Calculated properties

[r2SCAN+rVV10] cubic ordered Hg₀.₂₅Zn₀.₇₅Te (P4̄3m, cubic): E_f = -0.43 eV atom⁻¹
[DFT-HSE06] wurtzite-stannite Cu₂HgSiSe₄: E_f = -0.42 eV atom⁻¹
[r2SCAN0] AlB2-type LuB₂ (P6/mmm, hexagonal): E_f = -0.74 eV atom⁻¹
[DFT-r2SCAN] CeFeCo (Imma): E_f = -0.02 eV atom⁻¹
[WC] orthorhombic Nb-Ni compound NbNi₂ (Immm, orthorhombic) (remark: doubtful: it includes the strain energy of another functional's geometry): E_f = -0.25 eV atom⁻¹
[DFT-r2SCAN] cubic lanthanum copper antimonide (La₃Cu₃Sb₄) (I4̄3d, cubic): E_f = -0.95 eV atom⁻¹
[DFT-r2SCAN] La7AsN5 (Cmcm): E_f = -1.47 eV atom⁻¹
[vdW-DF2] RbMg4Sb3 (P4/mmm): E_f = -0.55 eV atom⁻¹
[revTPSS] orthorhombic lutetium gallium nitride (LuGa₂N₃) (Imm2, orthorhombic) (remark: doubtful: it includes the strain energy of another functional's geometry): E_f = -0.81 eV atom⁻¹
[B3LYP] monoclinic yttrium scandium nitride (Y₂ScN₃) (C2/m, monoclinic): E_f = -1.91 eV atom⁻¹
[DFT-HSE06] tetragonal Nb-Mn-Au compound Nb₂MnAu₉ (P4/mmm, tetragonal) (remark: doubtful: it includes the strain energy of another functional's geometry): E_f = 0.07 eV atom⁻¹
[r2SCAN+rVV10] orthorhombic lanthanum scandium antimonide (La₃ScSb₂) (Immm, orthorhombic): E_f = -1.01 eV atom⁻¹
[r2SCAN+U] FeSe4O10 (Pnc2): E_f = -0.87 eV atom⁻¹
[DFT-r2SCAN] tetragonal Zr-Ir-Zn compound Zr₅IrZn₄ (P4/mmm, tetragonal): E_f = -0.43 eV atom⁻¹
[DFT-r2SCAN] tetragonal palladium zinc sulfide (Pd₅ZnS) (P4/mmm, tetragonal): E_f = -0.36 eV atom⁻¹
[SCAN] tetragonal Ru-Sn compound RuSn₂ (P4/mmm, tetragonal) (remark: doubtful: it includes the strain energy of another functional's geometry): E_f = -0.07 eV atom⁻¹